Simulation summary

| Compound | Symmetry | Functional | Nickel electric field gradient (V$_{zz}$) [×10²¹ V/m²] | (V$_{xx}$ − V$_{yy}$)/V$_{zz}$ at the Ni site | Magnitude of e²qQ/h at the Ni site [MHz] | Highest ν$_{NQR}$(Ni) [MHz] | Silicon electric field gradient (V$_{zz}$) [×10²¹ V/m²] | (V$_{xx}$ − V$_{yy}$)/V$_{zz}$ at the Si site |
|---|---|---|---|---|---|---|---|---|
| Zr$_{6}$NiSi$_{2}$ (zirconium nickel silicide) | P$\bar{6}$2m, #189 | r²SCAN | 8.70 | 0.00 | 34.1 | 17.0 | 2.00 | 0.00 |